{"compound": "GdPSeS3", "space_group": "P-1", "method": "r2SCAN+rVV10", "total spin moment [μB per formula unit]": 0.00}
{"compound": "LuMn3B2", "space_group": "P6/mmm", "method": "r²SCAN", "total spin moment [μB per formula unit]": 6.61}
{"compound": "La6(OH)2As5", "space_group": "R-3m", "method": "r2SCAN+D4", "total spin moment [μB per formula unit]": 0.00}
{"compound": "NaLuVO4", "space_group": "Pbcm", "method": "r²SCAN", "total spin moment [μB per formula unit]": 0.00}
{"compound": "Ru3Co5", "space_group": "Pmm2", "method": "BEEF-vdW", "remark": "another spin order may be lower", "total spin moment [μB per formula unit]": 7.06}
{"compound": "α-molybdenum disilicide", "method": "r2SCAN+rVV10", "total spin moment [μB per formula unit]": 0.00}
{"compound": "YTh2GeSi4", "space_group": "Cmcm", "method": "HSE", "total spin moment [μB per formula unit]": 0.00}
{"compound": "CsBaCl3", "space_group": "Pm-3m", "method": "r2SCAN0", "total spin moment [μB per formula unit]": 0.00}
{"compound": "Tl2Cu3FeSe4", "space_group": "Cmme", "method": "r²SCAN", "total spin moment [μB per formula unit]": 0.00}
{"compound": "Ta4GaC2", "space_group": "Cmcm", "method": "r²SCAN", "total spin moment [μB per formula unit]": 0.00}
{"compound": "BaMnAs2O8", "space_group": "C2/m", "method": "r2SCAN+rVV10", "remark": "not the ground state", "total spin moment [μB per formula unit]": 3.0}
{"compound": "manganese diboride (MnB2)", "space_group": "P6/mmm", "method": "SOGGA11", "total spin moment [μB per formula unit]": 0.00}
{"compound": "Cd3PI3", "space_group": "Pm", "method": "r²SCAN", "total spin moment [μB per formula unit]": 0.00}
{"compound": "Mg3Al2Si3N8", "space_group": "P2_1", "method": "r2SCAN+rVV10", "total spin moment [μB per formula unit]": 0.00}
{"compound": "BiZn23GaCr7N32", "space_group": "Cm", "method": "r²SCAN", "total spin moment [μB per formula unit]": 0.00}
{"compound": "MgZn4S5", "space_group": "P3m1", "method": "r²SCAN", "total spin moment [μB per formula unit]": 0.00}
{"compound": "LaAuSn", "space_group": "P6_3mc", "method": "r²SCAN", "total spin moment [μB per formula unit]": 0.00}
{"compound": "NbSeSCl2", "space_group": "C2/m", "method": "r2SCAN+rVV10", "total spin moment [μB per formula unit]": 0.00}
{"compound": "LaIrF6", "space_group": "R-3m", "method": "r²SCAN", "total spin moment [μB per formula unit]": 0.00}
{"compound": "Fe4Cr2O9", "space_group": "Cm", "method": "r2SCAN+U", "total spin moment [μB per formula unit]": 0.00}
{"compound": "Ba2ZnTeO6", "space_group": "Fm-3m", "method": "r²SCAN", "total spin moment [μB per formula unit]": 0.00}
{"compound": "Li4MgAl", "space_group": "Immm", "method": "r2SCAN+rVV10", "total spin moment [μB per formula unit]": 0.00}
{"compound": "LiCoP2O7", "space_group": "P21", "method": "r2SCAN+U", "total spin moment [μB per formula unit]": 0.00}
{"compound": "MnPtTe4", "space_group": "P2/m", "method": "BEEF-vdW", "remark": "another spin order may be lower", "total spin moment [μB per formula unit]": 2.43}
{"compound": "La4Ti3O12", "space_group": "P2_1/c", "method": "r2SCANh", "total spin moment [μB per formula unit]": 0.00}
{"compound": "BaLaThCu3Sb4", "space_group": "I2_12_12_1", "method": "r2SCAN+rVV10", "total spin moment [μB per formula unit]": 0.00}
{"compound": "Zn2Al3Sb3Se2", "space_group": "C2", "method": "HSE", "total spin moment [μB per formula unit]": 0.00}
{"compound": "BaGaAlTe4", "space_group": "P4/nbm", "method": "r2SCAN+rVV10", "total spin moment [μB per formula unit]": 0.00}
{"compound": "YAlB4", "space_group": "Cmmm", "method": "r²SCAN", "total spin moment [μB per formula unit]": 0.00}
{"compound": "YFeB", "space_group": "P4/nmm", "method": "GGA-PBEsol", "total spin moment [μB per formula unit]": 0.83}
{"compound": "ScZrCoZn", "space_group": "P4mm", "method": "r²SCAN", "total spin moment [μB per formula unit]": 0.00}
{"compound": "MgBe3NOF9", "space_group": "P3c1", "method": "r2SCAN+rVV10", "total spin moment [μB per formula unit]": 0.00}